Simulation summary

Bi2CsRbS4 (C2), +3.6% shear strain between [100] and [010]; DFT (PBEsol) (remark: without LO-TO splitting); top optical phonon: 297 cm⁻¹
Ti5MoPt4 (P4/mmm); r2SCAN meta-GGA; field gradient Vzz (Mo): 4.46 ×10²¹ V/m²; field gradient's asymmetry (Mo): 0.04; quadrupole coupling size (Mo): 2.37 MHz; highest NQR line (Mo): 0.712 MHz
BaS4Sc2 (Pnma); r2SCAN meta-GGA; static permittivity: 16.8
HNaO4Se (P21/c), (001)-oriented surface, top layer Na, then O, from the bulk band edges; HSE06 hybrid DFT; surface electron affinity: 2.12 eV
ClErH2O2 (P21/m), holes; HSE06 hybrid DFT; highest power factor over relaxation time (300 K): 7.9 ×10¹⁰ W/(m K² s); highest power factor over relaxation time (600 K): 21 ×10¹⁰ W/(m K² s); highest power factor over relaxation time (900 K): 35 ×10¹⁰ W/(m K² s)
ordered zinc blende In0.5Ga0.5As, Be interstitial migration, +2 charge state; RPA+ on r2SCAN's orbitals; migration barrier (within the (0 0 1) plane): 0.96 eV
CaO9P3 (C2221); r2SCAN meta-GGA; shear modulus: 24.8 GPa; Young's modulus: 64.2 GPa; Poisson ratio: 0.29; density: 2.64 g/cm³; hydrostatic bulk modulus: 50.9 GPa; universal anisotropy index: 0.99
BGe3Ta5 (P63/mcm); r2SCAN meta-GGA; mean interband ε2 from 800 to 2500 nm: 44